Simulation summary

r2SCAN predicts that a (010) slab of orthorhombic AuCa2Pt [Amm2] (3.9 Å film) has a mean distance to the nearest neighbour of 2.786 Å, a distance between the film's outermost nuclei of 2.772 Å and a shortest distance between two atoms of 2.765 Å.

r2SCAN predicts that Bi_Hf in amorphous HfSiO4 (mean over sites, Fermi level at the valence band's top, against rhombohedral Bi and hcp Hf) (remark: the same calculation in HSE06 failed its lab check; a learned potential made the glass) has a formation energy (charge +1) of 7.79 eV, a formation energy (charge 0) of 8.43 eV, a formation energy (charge -1) of 8.94 eV and a formation energy (charge -2) of 13.28 eV.

r²SCAN+rVV10 predicts that SrMoO4(112) covered by Cd(0001) (remark: this method failed a lab check: a work of adhesion's change between two substrates) has a work of separation of 0.43 J/m², a work of adhesion (at most twice the metal's surface energy) of 0.43 J/m² and a contact angle of 94 degrees.

MACE-MPA-0 (machine-learned potential) predicts that La4Pb2O [I4/mmm] has an elastic constant C44 of 15.20 GPa, a Poisson's ratio (Hill average) of 0.300, a longitudinal speed of sound in a polycrystal of 3.156 km/s, a transverse speed of sound in a polycrystal of 1.687 km/s and an elastic Debye temperature of 179.9 K.

PBEsol predicts that monoclinic AuBaO2 [C2/m] has a long-wavelength refractive index (mean over directions) of 2.462.

r2SCAN gives cubic CuSbZn [F-43m] a shear modulus of 28.3 GPa, a Young's modulus of 76.6 GPa, a Poisson ratio of 0.35, a density of 7.51 g/cm³, a hydrostatic bulk modulus of 87.2 GPa and a universal anisotropy index of 0.59.

r2SCAN gives trigonal Zr2C (dizirconium carbide) [P-3m1] a nearest neighbours (Zr–C) of 2.30 Å.

PBEsol predicts that cubic Al2Pd [Fm-3m] has a density of states within about 0.2 eV of the Fermi level of 0.384 states/eV per atom and a mean Fermi velocity of 10.60 10⁵ m/s.

HSE06 gives Dy-site Fe in A-type Dy₂O₃ (remark: 4f levels left out) a transition level above valence band (-2/-3) of 5.42 eV and a transition level below conduction band (-2/-3) of 0.33 eV.

r2SCAN predicts that monoclinic CPS2Sc4 [P2/m] has a plasma frequency of 3.91 eV, a rms Fermi velocity of 6.63 ×10⁵ m/s, a resistivity times mean free path of 21.7 ×10⁻¹⁶ Ω m², a lowest plasma frequency of 3.63 eV, a highest plasma frequency of 4.11 eV and a resistivity times mean free path along best axis of 20.7 ×10⁻¹⁶ Ω m².

r²SCAN+rVV10 predicts that monoclinic Ag2Br8ReTl [P2/m] has a Neel temperature of 203 K, a mean field temperature of 308 K, a Curie Weiss temperature of 64 K and a magnon bandwidth of 119 meV.

r2SCAN gives tetragonal Au3Ga4La2Ni [P-4m2] a states at the Fermi level per eV per atom of its element (La 5d) of 0.88, a states at the Fermi level per eV per atom of its element (La 4f) of 0.089, a states at the Fermi level per eV per atom of its element (Ni 3d) of 0.79, a states at the Fermi level per eV per atom of its element (Au 5d) of 0.11, a states at the Fermi level per eV per atom of its element (Ga 4s) of 0.039 and a states at the Fermi level per eV per atom of its element (Ga 4p) of 0.48.

r2SCAN predicts that hexagonal yttrium disilicide (+2.4% uniaxial strain along [1-100]) has a density of states within about 0.2 eV of the Fermi level of 0.506 states/eV per atom, a mean Fermi velocity of 7.360 10⁵ m/s and a uniaxial stress, positive in tension of -1.887 GPa.

r2SCAN gives orthorhombic CaPdRuSi2 [F222] a volume of 16.9 Å³/atom.

HSE06 predicts that monoclinic Al4BaO7 [C2/c] (+3.6% uniaxial strain along [001], other dimensions held) has a mean distance to the nearest neighbour of 1.833 Å, a shortest distance from Al to its first shell of neighbours of 1.727 Å and a longest distance from Al to its first shell of neighbours of 1.831 Å.

r2SCAN gives Ba2Zn7F18 [P-1] an elastic constant (C45) of 1.4 GPa, an elastic constant (C46) of 0.0 GPa and an elastic constant (C56) of 0.7 GPa.

r²SCAN+rVV10 shifted to the HSE06 gap gives rhombohedral CdCl6Rb4 [R-3c] an onset of direct absorption at 1 per μm of 5.71 eV, a theoretical onset above band gap of 0.25 eV, an onset of direct absorption at 10 per μm of 6.17 eV, a direct absorption at 589 nm of 0.00 per μm and an efficiency of an ideal solar cell 0.5 μm thick by direct absorption of 0.0 %.

HSE06 predicts that ScIn2AlN4 [R-3m] (at 4 GPa) has a theoretical band gap of 2.99 eV.

PBEsol gives cubic BaCaFeSe6Sr [F-43m] a lowest optical phonon at the zone centre (negative if imaginary) of -39.75 cm⁻¹.

r²SCAN+U gives triclinic F6O2V3 [P-1] an elastic constant (C11) of 136 GPa, an elastic constant (C12) of 69.7 GPa, an elastic constant (C13) of 62.8 GPa, an elastic constant (C22) of 144 GPa, an elastic constant (C23) of 45.9 GPa and an elastic constant (C33) of 159 GPa.

r2SCAN gives C_O–Hf_Zr in monoclinic zirconia (remark: the host may rearrange around C_O(+4)) a binding energy (positive if they attract) (C_O(+4) + Hf_Zr(0) → C_O–Hf_Zr(+4)) of 0.02 eV.

r2SCAN predicts that orthorhombic La2O4 [Immm] has a mean on site force constant (La) of 212 N/m and a mean on site force constant (O) of 149 N/m.

r²SCAN+rVV10 predicts that CoPt(001) [P4/mmm] on a SnSe(010) [Cmcm] substrate has a shortest distance across of 2.34 Å and an interface dipole of 0.398 eV.

r2SCAN gives orthorhombic Co3TaZn2 [Cmmm] a field gradient Vzz (Ta) of 6.75 ×10²¹ V/m², a field gradient's asymmetry (Ta) of 0.23, a quadrupole coupling size (Ta) of 518 MHz and a highest NQR line (Ta) of 110 MHz.

r²SCAN+rVV10 predicts that a (110) slab of half-Heusler LiMgSb (atoms: as cut) has a surface semilocal ionisation energy of 4.40 eV and a surface semilocal electron affinity of 2.93 eV.

r²SCAN+U gives monoclinic CrNiO8P2 [P21/m] an electron mass (along a) of 2.1 m_e and an electron mass (normal to the ab plane) of 16 m_e.

r²SCAN+D3(BJ) gives trigonal S2Se4Sn2Zr [P3m1] a lowest optical phonon at the zone centre (negative if imaginary) of 20.18 cm⁻¹.

r²SCAN+rVV10 predicts that amorphous Al94Si6 oxynitride with 28% N (remark: a learned potential made the glass) has a density of 3.08 g/cm³.

r2SCAN gives tetragonal LuOs2Si2 [I4/mmm] a shear modulus of 86.9 GPa, a Young's modulus of 226 GPa, a Poisson ratio of 0.30, a density of 12.5 g/cm³, a hydrostatic bulk modulus of 188 GPa and a universal anisotropy index of 0.16.

HSE06 predicts that tetragonal FeNiSn2V2 [I-42d] has a theoretical smallest direct gap of 1.208 eV.

r²SCAN+rVV10 predicts that C8H14O8 [P-1] has a hole mass (at 13° from a) of 11 m_e and a hole mass (at 14° from [01−1]) of 25 m_e.

full matrix elements in PBEsol, on HSE06's bands predicts that orthorhombic Ge3O8Si [Immm] (carriers: electrons) has an electron mobility from full matrix elements of 360 cm²/(V s).